Computed values

Crystal, Space group, Case, Method, Thin-film refractive index (n) at λ = 438 nm, Imaginary part of the film's refractive index at 438 nm
intermetallic TiNi2Zn, Fm-3m, "gap: HSE06, wavelength: 438, period: 120, width: 36, height: 180", "r2SCAN, with independent particles", 3.47, 2.94